Formula; Symmetry; Case; Theory; Remark; Result
orthorhombic Ba₂Pd₂Sn; #71; -; DFT-r2SCAN; -; "position of the reflectivity dip 630 nm; dip reflectance 45 %"
Pt2Cu13; P-1; -; DFT-r2SCAN; -; "theoretical density 11.17 g/cm³; energy above the convex hull of competing phases 22 meV atom⁻¹; cohesive energy Ec 4.20 eV atom⁻¹; density of states at the Fermi energy 0.33 per eV per atom"
CdI2-type hafnium disulfide; -; Al substitutional on Hf; r2SCAN+rVV10 with HSE06 band edges; further charges may be stable; FWHM at 300 K of the luminescence from electron capture by a centre of charge 0 0.45 eV
rhombohedral K₃Sc₃SnS₈; #166; at 600 K; DFT-r2SCAN; -; "cubic-to-harmonic force ratio in percent at classical thermal displacements 28; percentage share of four-phonon interactions in the scattering of heat-conducting phonons 10; percentage contribution of tunneling to thermal conductivity 24"
monoclinic La₂ZnPdO₆; #14; vanadium substitutional on Zn; r2SCAN with HSE06 band edges; further charges may be stable; photoluminescence linewidth at 300 K for recombination of a valence-band hole with the defect in charge state +2 0.41 eV
hexagonal Ba₃Ga₂Al₄; #187; -; DFT-r2SCAN; -; "logarithmic volume derivative of the magnetic moment -1.89; bulk modulus −V(∂P/∂V) 37.9 GPa"
tetragonal magnesium germanium nitride; #122; Ge interstitial; DFT-HSE06; further charges may be stable; "E(+/2+) - E_VBM 2.68 eV; E_CBM - E(+/2+) 1.28 eV"
rhombohedral ordered AlP₀.₂₅As₀.₂₅Sb₀.₅; #160; neutral Al vacancy (next to 1 P and 3 Sb), 32-atom cell; DFT-HSE06; -; "theoretical maximum bandgap in the neighbourhood of the Fermi energy 0.697 eV; theoretical E_LUMO − E_HOMO 0.000 eV"
tetragonal AgCuHgSiSe₄; #82; mobile holes (h⁺); r2SCAN+SOC; The undoped crystal's own electrons and holes change the coefficient by 10 μV/K or more up to 10¹⁸ per cm³ at 300 K, up to 10¹⁹ at 600 K and up to 10²⁰ at 900 K, and the second set's often at heavier doping and lower temperature too. Those values, of which some even have their sign reversed, hang on the gap, and on giving electrons and holes the same relaxation time. r2SCAN usually makes a gap too narrow. HSE06 gives these bands a gap of 0.80 eV; "S at carrier concentration 1e+18 cm⁻³ and T = 300 K 242 μV/K; S at carrier concentration 1e+19 cm⁻³ and T = 300 K 356 μV/K; S at carrier concentration 1e+20 cm⁻³ and T = 300 K 198 μV/K; S at carrier concentration 1e+21 cm⁻³ and T = 300 K 97 μV/K"
Sr3Al2MoO9; P-3m1; at 600 K; DFT-r2SCAN; -; "cubic-to-harmonic force ratio in percent at classical thermal displacements 18; percentage share of four-phonon interactions in the scattering of heat-conducting phonons 13; percentage contribution of tunneling to thermal conductivity 24"
Ga2Te5; C2/m; -; r2SCAN+rVV10; -; "B/G 1.50; longitudinal sound velocity 2.64 km/s; transverse sound velocity 1.57 km/s; average acoustic velocity 1.74 km/s; Debye characteristic temperature 163 K; minimum phonon thermal conductivity 0.32 W/m-K"
ScAu2Zn2; P21/m; -; DFT-r2SCAN; -; "spectral width of the indefinite-permittivity range 0.00 eV; mean imaginary dielectric constant ε₂ due to interband transitions at wavelengths of 800 to 2500 nm 43"
tetragonal Ba₄SrZn; #123; -; DFT-r2SCAN; -; theoretical density 3.63 g/cm³
orthorhombic Ba₅Ga₆O₁₄; #36; -; r2SCAN shifted to the HSE06 gap; -; "refractive index along the a axis at 589 nm 1.84; refractive index for 589 nm light polarised parallel to the b-axis 1.82; refractive index nc at 589 nm 1.84"
monoclinic Cs₃AgCa₂F₉; #12; -; DFT-r2SCAN; -; "5p orbital population per Cs atom (occupied states) 5.9; VBM-referenced center of mass of the occupied Cs 5p partial DOS -5.94 eV; 4d orbital population per Ag atom (occupied states) 9.3; VBM-referenced center of mass of the occupied Ag 4d partial DOS -2.45 eV; 2p orbital population per F atom (occupied states) 5.8; VBM-referenced center of mass of the occupied F 2p partial DOS -2.43 eV"
orthorhombic Na₃Ba₂SrAsSb₂; #38; -; SCAN; doubtful: it includes the strain energy of another functional's geometry; E_form -0.98 eV atom⁻¹